Computed values

TiAlNb2C4 in C2/m, (010) surface, 7.7 Å film by r2SCAN → average nearest-neighbor distance 2.092 Å, geometric slab thickness excluding atomic radii 6.255 Å, minimum interatomic distance 2.022 Å
Hf$_{5}$Ag$_{3}$ in P4/mmm, with the lattice vectors of Hf$_{5}$Zn$_{3}$ by r2SCAN → average nearest-neighbor distance 2.899 Å, average Ag-site bond length (first coordination sphere) 2.946 Å
stannite Cu2HgSnSe4 in I-42m, +3% shear strain between [001] and [110] by r2SCAN → average nearest-neighbor distance 2.469 Å, minimum distance from Se to its nearest neighbors 2.414 Å, longest Se–X distance (X = first-shell neighbor) 2.692 Å
ScPt$_{5}$Zn$_{4}$ in P4/mmm, (110) slab, 8.2 Å thin film by r2SCAN → average nearest-neighbor distance 2.635 Å, geometric slab thickness excluding atomic radii 6.987 Å, minimum interatomic distance 2.578 Å
monoclinic RbK2SnSb3(010) surface in Cm, 4.3 Å film by PBEsol → average nearest-neighbor distance 3.073 Å, geometric slab thickness excluding atomic radii 4.330 Å, minimum interatomic distance 2.710 Å
YHfGe in P4/nmm, with the lattice vectors of YTiGe by r2SCAN → average nearest-neighbor distance 2.885 Å, ⟨d⟩ from the Hf site to its 8 NNs 2.862 Å
La$_{2}$Pd$_{3}$Au$_{4}$ in Fmmm, -3% biaxial (100) strain at constant perpendicular cell length by r2SCAN → average nearest-neighbor distance 2.768 Å, minimum distance from La to its nearest neighbors 3.067 Å, longest La–X distance (X = first-shell neighbor) 3.501 Å
HfSSe in Cm, ultrathin sheet, 2-layer slab by HSE06+D3 → average nearest-neighbor distance 2.572 Å, z$_{max}$ − z$_{min}$ of the atomic positions 9.477 Å, average layer spacing d$_{avg}$ 6.251 Å
FeTi$_{2}$Ga$_{2}$ in P4/mbm, +3% biaxial (001) strain at constant perpendicular cell length by PBEsol → average nearest-neighbor distance 2.537 Å, minimum distance from Ga to its nearest neighbors 2.521 Å, longest Ga–X distance (X = first-shell neighbor) 2.701 Å
wolframite-type NiWO$_{4}$, uniaxial strain ∥ [010]: +4.5%, transverse dimensions constant by HSE06 → average nearest-neighbor distance 1.877 Å, minimum distance from O to its nearest neighbors 1.802 Å, longest O–X distance (X = first-shell neighbor) 2.193 Å
Ta$_{2}$Ru$_{3}$ in I4/mmm, (110) slab, 4.5 Å thin film by r2SCAN → average nearest-neighbor distance 2.497 Å, geometric slab thickness excluding atomic radii 2.325 Å, minimum interatomic distance 2.467 Å
YPd$_{3}$Au$_{4}$ in Immm, (100) slab, 7.9 Å thin film by r2SCAN → average nearest-neighbor distance 2.805 Å, geometric slab thickness excluding atomic radii 6.178 Å, minimum interatomic distance 2.759 Å